compound; space group; functional; electron complexity factor (HSE06); conduction-band DOS effective mass from HSE06 [mₑ]; smallest principal electron effective mass (HSE06) [mₑ]; largest principal electron effective mass (HSE06) [mₑ]; smallest HSE06-calculated vertical energy difference between the electron band and the next band near the CB edge [eV]; assured Fermi surface complexity factor for electrons from HSE06
trigonal ZnGeSe2; P3m1; a calculation of masses (PBEsol's bands fitted to HSE06's, with spin-orbit coupling); 3.1; 0.61; 0.19; 7.26; 1.25; 3.1